Computed values

Within MACE-MPA-0 (machine-learned potential), Zn7InN2 (No. 123) is found to have a volume of the unit cell (10 atoms) of 147.9 Å³ and a volume per atom of 14.79 Å³.

CaNiSn (No. 129) was studied in OFR2, where its volume of the unit cell equals 131.3 Å³ and its number of atoms in the cell equals 6.

Within GGA-PBEsol, Mg2Cd2TeSe3 (No. 5) is found to have a volume of the unit cell (16 atoms) of 458.9 Å³.

Mg3Ag4Ga (I4/mmm) was studied in r²SCAN, where its volume of the unit cell (16 atoms) equals 279.8 Å³ and its volume per atom equals 17.49 Å³.

Within r²SCAN, RuN2 (No. 58) is found to have a volume of the unit cell (6 atoms) of 53.98 Å³.

Within rVV10, Kr (Fm-3m) is found to have a volume of the unit cell of 169.0 Å³ and a number of atoms in the cell of 4.

Within rev-vdW-DF2, Si4TeS7 (No. 1) is found to have a volume of the unit cell (12 atoms) of 310.2 Å³.

TaAu (No. 123) was studied in r²SCAN, where its volume of the unit cell (2 atoms) equals 34.61 Å³ and its volume per atom equals 17.30 Å³.

Nb3N2 (No. 71) was studied in HSE, where its volume of the unit cell (10 atoms) equals 121.6 Å³ and its volume per atom equals 12.16 Å³.

Within r²SCAN+D3(BJ), rock-salt SrSe (No. 225) is found to have a volume of the unit cell (Z = 4) of 243.2 Å³.

Within rev-vdW-DF2, Ti3S5Te (No. 157) is found to have a volume of the unit cell of 183.4 Å³ and a number of atoms in the cell of 9.

Within r²SCAN+rVV10, Pr3UN4 (No. 13) is found to have a volume of the unit cell (16 atoms) of 264.2 Å³.

TiFe6Ge6 (No. 191) was studied in r²SCAN, where its volume of the unit cell (13 atoms) equals 176.5 Å³.

Within DFT-LDA, InAlN2 (No. 29) is found to have a volume of the unit cell (16 atoms) of 198.4 Å³ and a volume per atom of 12.40 Å³.

SrNiCuSi (No. 160) was studied in r²SCAN, where its volume of the unit cell (hexagonal axes) equals 226.6 Å³ and its number of formula units Z equals 3.

Cs2InGaSe4 (No. 5) was studied in GGA-PBEsol, where its volume of the unit cell equals 558.6 Å³, its number of atoms in the cell equals 16 and its volume per atom equals 34.92 Å³.

Within r²SCAN+D3(BJ)-ATM, InGa4NAs4 (No. 8) is found to have a volume of the unit cell of 414.1 Å³ and a number of formula units Z of 2.

LuInN2 (No. 123) was studied in GGA-PBE, where its volume of the unit cell (4 atoms) equals 53.19 Å³.

Within HSE, Ti3O (No. 167) is found to have a volume of the unit cell (hexagonal axes) of 321.5 Å³ and a number of atoms in the cell of 24.

LaScC2 (No. 12) was studied in r²SCAN, where its volume of the unit cell (Z = 8) equals 554.9 Å³ and its volume per atom equals 17.34 Å³.

Within HSE, PbCd2HgSe4 (No. 121) is found to have a volume of the unit cell of 507.2 Å³ and a number of atoms in the cell of 16.

Within HSE, NaSrRe3O12 (No. 176) is found to have a volume of the unit cell of 604.9 Å³, a number of atoms in the cell of 34 and a volume per atom of 17.79 Å³.

SrMn2(PO4)2 (No. 148) was studied in r²SCAN+U, where its volume of the unit cell (hexagonal axes, Z = 3) equals 458.2 Å³.

HGaO2 (P213) was studied in MACE-MPA-0 (machine-learned potential), where its volume of the unit cell equals 123.9 Å³ and its number of formula units Z equals 4.

Ge2SiN4 (No. 11) was studied in GGA-PBE, where its volume of the unit cell (Z = 2) equals 169.5 Å³.

CaZn2Ge2 (No. 139) was studied in GGA-PBEsol, where its volume of the unit cell equals 188.4 Å³ and its number of atoms in the cell equals 10.

Within GGA-PBEsol, HfO2 (P3121) is found to have a volume of the unit cell (Z = 3) of 218.8 Å³.

TiRh3B (Pm-3m) was studied in PET-MAD-S 1.6 (machine-learned potential), where its volume of the unit cell equals 66.04 Å³ and its number of atoms in the cell equals 5.

Within LAK, K2CuNbS4 (No. 70) is found to have a volume of the unit cell (64 atoms) of 1708 Å³.

MgZrPd2 (P4/mmm) was studied in SevenNet-l3i5 (machine-learned potential), where its volume of the unit cell (4 atoms) equals 71.16 Å³ and its volume per atom equals 17.79 Å³.

Within PET-OMAD-S (machine-learned potential), HfW3C2 (No. 194) is found to have a volume of the unit cell (12 atoms) of 158.1 Å³.

Within revPBE+D3(BJ), orthorhombic ZnGeN2 (Pna21) is found to have a volume of the unit cell (16 atoms) of 184.7 Å³.